{"formula": "Laves phase Bi2Rb", "xc": "PET-OMAD-S (machine-learned potential)", "average volume per atom [Å3/atom]": 35.9}
{"formula": "ordered Mg0.25Zn0.75O", "sg": "Pm, #6", "xc": "DFT-PBEsol", "average volume per atom [Å3/atom]": 11.9}